DFT results

| Crystal | Case | Functional | Remark | Vertical level above valence band (charge 0 to +1) [eV] | Vertical level below conduction band (charge 0 to +1) [eV] |
|---|---|---|---|---|---|
| melt-quenched amorphous O60Al40 | aluminum-site gold, averaged over sites | HSE06 | this method missed its lab check; a learned potential made the glass; only 3 of 6 sites gave a value; often inside a band | -0.31 | 5.78 |